First-principles data

Zr2OCl [P-3m1] was studied in r2SCAN+rVV10, where its cell volume V (8 atoms) equals 150.2 Å³ and its volume per atom equals 18.78 Å³.
Bi6PtFe [C2/m] was studied in DFT-r2SCAN, where its cell volume V (32 atoms) equals 900.4 Å³.
ZnPd4Ca2Si3 [P-4m2] was studied in DFT-r2SCAN, where its conventional cell volume equals 177.1 Å³ and its number of atoms in the cell equals 10.
Within DFT-r2SCAN, Cu7S3Cl4 [I-4m2] is found to have a volume of the unit cell (Z = 2) of 522.8 Å³.
Cu2ZnSrAs2 [P-3m1] was studied in DFT-PBEsol, where its unit cell volume equals 106.7 Å³ and its number of formula units Z equals 1.
NbVRh2Pt2Zn2 [C222] was studied in r2SCAN+D3(BJ)-ATM, where its unit-cell volume (16 atoms) equals 228.8 Å³.
Al4P3Sb [I-42m] was studied in DFT-r2SCAN, where its cell volume V (16 atoms) equals 359.1 Å³.
B2 rhodium aluminide was studied in DFT-r2SCAN, where its unit-cell volume (2 atoms) equals 26.40 Å³.